Calculations on arsenic on the molybdenum site (AsMo) in wolframite-type magnesium molybdate in P2/c, #13 (on 1 of 4 sublattice sites) with PBEsol yield a M_tot per cell of 1 μB and a maximum local spin moment of 0.281 μB.

With HSE06, we obtain for chlorine on the sulfur site (ClS) in ordered Rb₂S₀.₅Se₀.₅ in P4/mmm, #123 (Cl doping level: 12.5%) (remark: doubtful) a M_tot per cell of 1 μB.

Calculations on a neutral aluminum vacancy defect (VAl) (next to 10 Al and 2 Cr) in CrAl₇ in Fm3̄m, #225 (periodic cell with 32 atoms) with revTPSS (remark: doubtful) yield a M_tot per cell of 12.62 μB.

Calculations on a neutral aluminum vacancy defect (VAl) (next to 4 Sb) in InAl₃P₂Sb₂ in P3m1, #156 (periodic cell with 32 atoms) with r2SCAN (remark: doubtful: the moment doesn't fit the electron count, so bands are partly filled on this k-mesh) yield a M_tot per cell of 0.731 μB and a maximum local spin moment of 0.051 μB.